Compound & Space group & System & Theory & Remark & Result \\
\hline
Pt5CuSi & P4/mmm & - & PET-OMat-S (machine-learned potential) & - & enthalpy of formation -0.3 eV/atom \\
La8O8SeTe3 & P4/mmm & at 300 K & r2SCAN & - & median heat-carrier MFP 15 nm; thermal-conductivity-weighted median phonon group velocity 2.2 km/s; median relaxation time of heat-carrying phonons 7.5 ps \\
CaAu2Ge2 (calcium gold germanide) & I4/mmm & - & r2SCAN & - & imaginary dielectric function ε2 (interband only) at 0.5 eV 48; imaginary dielectric function ε2 (interband only) at 0.75 eV 32; imaginary dielectric function ε2 (interband only) at 1 eV 21; imaginary dielectric function ε2 (interband only) at 1.25 eV 14; imaginary dielectric function ε2 (interband only) at 1.5 eV 10; imaginary dielectric function ε2 (interband only) at 2 eV 5.5 \\
Nb-Mn-Al compound Nb2Mn2Al & C2/m & - & r2SCAN & - & enthalpy of formation -0.2 eV/atom \\
Cs2Cu3ZrF12 (cesium copper zirconium fluoride) & R-3m & - & r²SCAN+U & - & energy separation between the spin-up and spin-down valence band maxima 0.04 eV; width of the fully spin-polarized energy window above the CBM 0.44 eV \\
cubic perovskite Cl3CsHg & - & - & r²SCAN+rVV10 & - & principal EFG component Vzz at the Cs site 0.00 ×10²¹ V/m²; principal EFG component Vzz at the Hg site 0.00 ×10²¹ V/m²; principal EFG component Vzz at the Cl site 16.7 ×10²¹ V/m²; ηQ(Cl) 0.00; absolute value of the nuclear quadrupole coupling constant of chlorine 32.9 MHz; Cl NQR frequency ν_NQR (highest line) 16.5 MHz \\
orthorhombic Ge5Y3 & - & neutral vacant Y site (Va_Y), site 16b at 0.01 0.17 0.51, Y-rich & r2SCAN & - & formation enthalpy 3.6 eV \\
rock-salt LaTe & - & - & revPBE & - & G (polycrystalline average) 20.4 GPa; tensile modulus (isotropic) 54.2 GPa; ν (polycrystalline) 0.325; elastic stiffness constant C11 129 GPa; elastic stiffness constant C12 13.2 GPa; elastic stiffness constant C13 13.2 GPa \\
Ca-Sc-Mg compound CaScMg6 & P-6m2 & - & r2SCAN & - & avg. Bader vol. (Ca) 16.3 Å3; avg. Bader vol. (Sc) 19.2 Å3; avg. Bader vol. (Mg) 26.9 Å3 \\
antiperovskite Fe3NRh & - & - & r2SCAN & - & unscreened free-electron (Drude) plasma energy 3.29 eV; lowest volume plasmon energy Ep 9.29 eV; solar absorptivity of the opaque material 45 %; daylight transmittance of a 10 nm film 22 %; mean imaginary part of the interband dielectric function from 800 to 2500 nm 36 \\
C3NSc8 & R-3m & - & r2SCAN & - & small-sphere absorption in water over the 400–700 nm range 20 μm²/μm³; small-sphere absorption in water over the 700–1350 nm range 7.6 μm²/μm³ \\
Tm-Fe-Pd compound TmFePd6 & P4/mmm & - & r2SCAN & - & modulus of elasticity in shear 60 GPa; E-modulus 160 GPa \\
KInSb (potassium indium antimonide) & C2/m & - & r²SCAN+rVV10 shifted to the HSE06 gap & - & index of refraction at 589 nm for light polarized 8° from the c-axis 3.28; refractive index n along [010] at λ = 589 nm 4.20; RI at 589 nm (almost normal to the bc plane) 4.40 \\
Ti3Mn4AlH & Pmmm & double counting: fixed, bands: r2scan, kelvin: 600 & r²SCAN+DMFT at 600 K with a fixed double counting, paramagnetic & - & band gap of the paramagnetic state from DMFT 0.0 eV; largest dynamically screened local magnetic moment along a single axis in the paramagnetic phase (DMFT) 1.14 Bohr magnetons; largest instantaneous local magnetic moment along one axis from DMFT 2.25 Bohr magnetons \\
La2ZnNiO6 (lanthanum zinc nickel oxide) & P21/c & no spin & r²SCAN+U & - & enthalpy of formation -2.6 eV/atom \\
Fe-Mo-Al compound FeMoAl & P-3m1 & - & r2SCAN & not the ground state & D(E) averaged from about 0.4 eV below to about 0.4 eV above EF 0.562 states/eV per atom; electron spin polarization in an energy window around EF 7.77 %; max. Γ phonon freq. (computed cell) 382.8 cm^-1; largest local magnetic moment (spin contribution) 2.283 Bohr magnetons; mixing enthalpy with respect to P-3m1 Fe2Al and P-3m1 Mo2Al 140.8 meV per atom \\
InLiO7P2 & P21 & p-type conduction & HSE06 + spin-orbit coupling & The holes are so heavy that they may hop rather than move in bands, which the calculation assumes & Seebeck coefficient S at T = 900 K and doping concentration 1e+18 cm⁻³ 847 μV K⁻¹; Seebeck coefficient S at T = 900 K and doping concentration 1e+19 cm⁻³ 648 μV K⁻¹; Seebeck coefficient S at T = 900 K and doping concentration 1e+20 cm⁻³ 450 μV K⁻¹; Seebeck coefficient S at T = 900 K and doping concentration 1e+21 cm⁻³ 252 μV K⁻¹ \\
Nb3Sn0.75Rh0.25 & Pm-3n & randomly mixed alloy & r2SCAN & - & heat of mixing 12.0 meV per atom; interaction parameter Ω 0.257 eV per shared site; net spin magnetization 0.00 μ_B/atom; crystallographic density Dx 8.96 g/cm3; unit-cell volume increase over the Vegard value -0.1 % \\
CaHPO3·H2O & P21/c & - & r²SCAN+rVV10 & - & per-atom electron population of the occupied H(1s) states 0.6; DOS-weighted average of E − E_VBM over occupied H 1s states -4.77 eV; per-atom electron population of the occupied P(3p) states 1.5; DOS-weighted average of E − E_VBM over occupied P 3p states -4.75 eV; per-atom electron population of the occupied O(2p) states 5.1; DOS-weighted average of E − E_VBM over occupied O 2p states -2.33 eV \\
Rh-Pd-Sn compound Rh2PdSn4 & R-3m & - & r2SCAN & - & Rh 4d projected DOS at the Fermi level (states/eV per Rh atom) 0.43; Pd 4d projected DOS at the Fermi level (states/eV per Pd atom) 0.20; Sn 5s projected DOS at the Fermi level (states/eV per Sn atom) 0.058; Sn 5p projected DOS at the Fermi level (states/eV per Sn atom) 0.31 \\
Ge2In2Te5 & P-3m1 & - & r²SCAN+rVV10 & - & enthalpy of formation -0.2 eV/atom \\
O8P2SrZr & P-1 & - & r2SCAN & - & electron Fröhlich coupling constant 9.85; hole polaron coupling constant (Froehlich alpha) 7.65; average ħω_LO 62 meV \\
HfRhCuSn & F-43m & - & r2SCAN & - & K/G 6.81; vl 4.15 km/s; transverse sound velocity 1.45 km/s; average sound speed v_avg 1.65 km/s; ΘD 193 K; κL,min 0.61 W/mK \\
ordered GeSe0.25Te0.125S0.625 & Cm & - & PBEsol & - & crystallographic density Dx 4.982 g/cm3; mean nearest-neighbour distance 2.530 Å; lattice constant a 7.974 Å; unit-cell parameter b 7.724 Å; length of lattice vector c 11.69 Å; lattice angle β of the conventional cell 108.1 ° \\
ZnGa2SnP4 (zinc gallium tin phosphide) & I-42m & - & r2SCAN & - & κL along the highest-κ direction at 300 K (r2SCAN, BTE) 51.65 W/mK \\
NiCoMnTe3 & P21/m & - & r²SCAN+rVV10 & - & per-atom electron population of the occupied Ni(3d) states 8.9; occupied Ni 3d band center relative to the Fermi level -2.17 eV; per-atom electron population of the occupied Co(3d) states 7.8; occupied Co 3d band center relative to the Fermi level -2.27 eV; per-atom electron population of the occupied Mn(3d) states 5.6; occupied Mn 3d band center relative to the Fermi level -3.14 eV \\
LaNi2GaGe (lanthanum nickel gallium germanide) & P4/nmm & - & r2SCAN & - & hyperbolic bandwidth 0.00 eV; mean imaginary part of the interband dielectric function from 800 to 2500 nm 28 \\
La-Y-Cu compound LaYCu4 & Immm & - & r2SCAN & - & bulk modulus 80 GPa \\
Ti2Se9 (titanium selenide) & P-1 & - & r²SCAN+rVV10 & - & cell volume per atom 26 Å3/atom \\
FSe2TlU & P21/m & - & r²SCAN+rVV10 & - & nearest-neighbour bond length d(U–F) 2.08 Å; nearest-neighbour bond length d(U–Se) 2.81 Å; nearest-neighbour bond length d(Tl–F) 2.89 Å \\
In2Ga3SbAs4 & R3m & - & PET-MAD-S 1.6 (machine-learned potential) & - & enthalpy of formation -0.3 eV/atom \\
Bi2CoPd3O8 (bismuth cobalt palladium oxide) & P-1 & - & r²SCAN+U & - & principal EFG component Vzz at the Bi site -30.8 ×10²¹ V/m²; ηQ(Bi) 0.66; absolute value of the nuclear quadrupole coupling constant of bismuth 314 MHz; Bi NQR frequency ν_NQR (highest line) 50.4 MHz; principal EFG component Vzz at the Co site 2.90 ×10²¹ V/m²; ηQ(Co) 0.67 \\